First-principles data

CaAu3Ni2 (No. 191) was studied in PBEsol+DMFT, where its largest persistent d-electron local moment in the paramagnet equals 0.332 μ_B, its max. instantaneous d moment equals 0.977 μ_B and its quasiparticle mass renormalization equals 2.118. Within PBEsol+DMFT, AlFeB2O6 (No. 148) (remark: not the ground state) is found to have a largest persistent d-electron local moment in the paramagnet of 4.746 μ_B and a max. instantaneous d moment of 4.769 μ_B. Within PBEsol+DMFT, PtTiNb2S8 (No. 156) is found to have a largest persistent d-electron local moment in the paramagnet of 0.183 μ_B and a max. instantaneous d moment of 1.678 μ_B. Within PBEsol+DMFT, VFe3 (No. 139) is found to have a largest persistent d-electron local moment in the paramagnet of 1.558 μ_B, a max. instantaneous d moment of 2.268 μ_B and a quasiparticle mass renormalization of 3.169. Within PBEsol+DMFT, Ba2MnO3 (No. 164) (at 8 GPa) is found to have a largest persistent d-electron local moment in the paramagnet of 4.866 μ_B and a max. instantaneous d moment of 4.880 μ_B. The (100) facet of LaCuCoP2 (No. 119) (thickness t = 3.9 Å) was studied in PBEsol+DMFT, where its largest persistent d-electron local moment in the paramagnet equals 0.225 μ_B, its max. instantaneous d moment equals 1.420 μ_B and its quasiparticle mass renormalization equals 1.168. TiSe2 (titanium(IV) selenide) (No. 186) was studied in PBEsol+DMFT, where its largest persistent d-electron local moment in the paramagnet equals 0.000 μ_B, its max. instantaneous d moment equals 1.467 μ_B and its quasiparticle mass renormalization equals 1.104. Co5Al (No. 123) (using the Pt5Al cell parameters) was studied in PBEsol+DMFT, where its largest persistent d-electron local moment in the paramagnet equals 1.750 μ_B and its max. instantaneous d moment equals 1.933 μ_B. Within PBEsol+DMFT, MnS (manganese monosulfide) (No. 136) (at 2.5 GPa) is found to have a largest persistent d-electron local moment in the paramagnet of 4.570 μ_B and a max. instantaneous d moment of 4.615 μ_B. A film with its surfaces parallel to the (100) planes of FeCo2Pt (around 7 Å in thickness) was studied in PBEsol+DMFT, where its largest persistent d-electron local moment in the paramagnet equals 2.769 μ_B and its max. instantaneous d moment equals 2.926 μ_B. A film with its surfaces parallel to the (001) planes of Ti2Co7 (thickness of about 12 Å, with substitution of the outermost Co by Ir) was studied in PBEsol+DMFT, where its largest persistent d-electron local moment in the paramagnet equals 0.515 μ_B, its max. instantaneous d moment equals 1.610 μ_B and its quasiparticle mass renormalization equals 1.587. Cr2FeCo3Ga2C2 (Fmmm) was studied in PBEsol+DMFT, where its largest persistent d-electron local moment in the paramagnet equals 1.216 μ_B, its max. instantaneous d moment equals 2.200 μ_B and its quasiparticle mass renormalization equals 2.356.